Simulation summary

We ran HSE06 on Sr<sub>2</sub>PtO<sub>2</sub> (#139) and found that its formation enthalpy is -2.12 eV per atom.

We ran r2SCAN on LiPd (P-6m2) and found that its formation enthalpy is -0.41 eV per atom.